Simulation summary

BeSiP2 [I-42d]
functional: r2SCAN + SOC
VB split-off energy: 0.058 eV
SOC-induced valence-band spin splitting: 0.00 meV
conduction-band spin splitting: 1 meV

trigonal Ba3Se2S [P-3m1]
functional: r2SCAN + SOC
VB split-off energy: 0.34 eV
SOC-induced valence-band spin splitting: 0.00 meV
VB spin-splitting coefficient α: 0.00 eV Å
conduction-band spin splitting: 0.00 meV
linear spin-splitting coefficient of the conduction band: 0.00 eV Å

cubic ZnLu2O4 [Fd-3m]
functional: r2SCAN + SOC
VB split-off energy: 0.18 eV
SOC-induced valence-band spin splitting: 0.00 meV
VB spin-splitting coefficient α: 0.00 eV Å
conduction-band spin splitting: 0.00 meV
linear spin-splitting coefficient of the conduction band: 0.00 eV Å

tetragonal BeHgSe2 [I-42d]
functional: r2SCAN + SOC
VB split-off energy: 0.35 eV
SOC-induced valence-band spin splitting: 16 meV
VB spin-splitting coefficient α: 0.33 eV Å
conduction-band spin splitting: 0.00 meV

BaSrCaMoO6 [F-43m]
functional: r2SCAN + SOC
VB split-off energy: 0.018 eV
SOC-induced valence-band spin splitting: 0.00 meV
conduction-band spin splitting: 0.00 meV

tetragonal RaBrF [P4/nmm]
functional: r2SCAN + SOC
VB split-off energy: 0.64 eV
SOC-induced valence-band spin splitting: 0.00 meV
VB spin-splitting coefficient α: 0.00 eV Å
conduction-band spin splitting: 0.00 meV
linear spin-splitting coefficient of the conduction band: 0.00 eV Å

trigonal Ca2SeBr2 [P-3m1]
functional: r2SCAN + SOC
VB split-off energy: 0.38 eV
SOC-induced valence-band spin splitting: 0.00 meV
VB spin-splitting coefficient α: 0.00 eV Å
conduction-band spin splitting: 0.00 meV
linear spin-splitting coefficient of the conduction band: 0.00 eV Å